Compound	Space group	Functional	Volume [Å³/atom]
Rb3PbSb3	Cm	r²SCAN+rVV10	41.1